Simulation summary

According to DFT-r2SCAN, TlCsF3 [Fm-3m] has an energy separation ΔE to the next valence band of 1.93 eV.
According to DFT-r2SCAN, Li8NaNSe3 [Pm-3m] has an energy separation ΔE to the next valence band of 0.00 eV.
At the r2SCAN+rVV10 level, MoW2Te4Se2 [P-6m2] shows an energy separation ΔE to the next valence band of 0.04 eV.
According to DFT-r2SCAN, ZnAg3Na3F8 [R-3m] has an energy separation ΔE to the next valence band of 0.00 eV.
At the r2SCAN+rVV10 level, C6H14N2 [P2_1/c] shows an energy separation ΔE to the next valence band of 0.00 eV.
According to r2SCAN+rVV10, ZrAgCsSeS2 [P2_1/m] has an energy separation ΔE to the next valence band of 0.58 eV.
According to r2SCAN+rVV10, C7H5KO5S [P-1] has an energy separation ΔE to the next valence band of 0.01 eV.
At the r2SCAN+rVV10 level, C6H6N2O2S [P2_1/c] shows an energy separation ΔE to the next valence band of 0.00 eV.
According to DFT-r2SCAN, HoScO3 [Pnma] has an energy separation ΔE to the next valence band of 0.05 eV.
According to DFT-r2SCAN, Al2GeS [I-42d] has an energy separation ΔE to the next valence band of 0.00 eV.
At the r2SCAN+rVV10 level, C18H12 [C2/c] shows an energy separation ΔE to the next valence band of 0.11 eV.
At the DFT-r2SCAN level, BaPa2N4 [Fd-3m] shows an energy separation ΔE to the next valence band of 0.00 eV.
According to DFT-r2SCAN, HgCu2Cl4 [P-42m] has an energy separation ΔE to the next valence band of 0.00 eV.
According to r2SCAN+rVV10, UPb2SrS6 [R3] has an energy separation ΔE to the next valence band of 0.08 eV.
At the r2SCAN+rVV10 level, RbCuCl4 [C2/c] shows an energy separation ΔE to the next valence band of 0.00 eV.
According to DFT-r2SCAN, Cs2PdF4 [P4/mmm] has an energy separation ΔE to the next valence band of 0.18 eV.
According to r2SCAN+rVV10, C10H14N2O4Se [P2_1] has an energy separation ΔE to the next valence band of 0.00 eV.
According to r2SCAN+rVV10, HfCs2I6 [Fm-3m] has an energy separation ΔE to the next valence band of 0.00 eV.
According to r2SCAN+rVV10, BiCa2Rb2As [P4mm] has an energy separation ΔE to the next valence band of 0.00 eV.
According to DFT-r2SCAN, Y4N2Te2S [C2/m] has an energy separation ΔE to the next valence band of 0.38 eV.
At the r2SCAN+rVV10 level, C12H8CdN2O3S2 [P-1] shows an energy separation ΔE to the next valence band of 0.01 eV.
At the r2SCAN+rVV10 level, Ag2NCl3 [C2/m] shows an energy separation ΔE to the next valence band of 0.07 eV.
At the DFT-r2SCAN level, BaCa2MgSi2O8 [P-3] shows an energy separation ΔE to the next valence band of 0.00 eV.
According to r2SCAN+rVV10, C20H18N2O2S2 [P-1] has an energy separation ΔE to the next valence band of 0.03 eV.
According to DFT-r2SCAN, TmNiSb [F-43m] has an energy separation ΔE to the next valence band of 0.00 eV.
At the DFT-r2SCAN level, ZrHf3Sr4O12 [P-1] shows an energy separation ΔE to the next valence band of 0.00 eV.
At the DFT-r2SCAN level, GaBa4SbO8 [Cmmm] shows an energy separation ΔE to the next valence band of 0.00 eV.
At the DFT-r2SCAN level, Al2SiS [I-42d] shows an energy separation ΔE to the next valence band of 0.00 eV.
According to r2SCAN+rVV10, Hg2AgI [R3m] has an energy separation ΔE to the next valence band of 1.82 eV.
According to DFT-r2SCAN, Zn6VO16P3 [P1] has an energy separation ΔE to the next valence band of 0.01 eV.
At the DFT-r2SCAN level, GaCaTlO4 [Cmcm] shows an energy separation ΔE to the next valence band of 0.00 eV.
At the r2SCAN+rVV10 level, chalcopyrite MgGeSb2 shows an energy separation ΔE to the next valence band of 0.13 eV.